Task: estimate the r2SCAN+rVV10 result for spinel mercury indium sulfide.
Answer: m*_DOS,e 0.10 m₀, smallest principal value of the conduction-band effective mass tensor 0.10 m₀, m*_e along the heaviest axis 0.10 m₀, energy separation to the next conduction band at the CBM 0.77 eV, hole DOS mass 7.08 m₀ and lowest hole effective mass in any crystal direction 1.12 m₀